DFT results

1. Rb2USi4O12 (space group P-1): r²SCAN rms displacement of Rb along the a axis at 298 K 0.136 Å, Rb rms displacement from equilibrium along b, ⟨u_b²⟩^(1/2), at 298 K 0.235 Å, rms displacement of Rb along c at 298 K 0.146 Å, rms displacement of U along the a axis at 298 K 0.089 Å, U rms displacement from equilibrium along b, ⟨u_b²⟩^(1/2), at 298 K 0.109 Å, rms displacement of U along c at 298 K 0.079 Å
2. TaCoP (space group Pnma): r²SCAN local magnetic moment on Ta 0.05 μ_B, local magnetic moment on Co 0.71 μ_B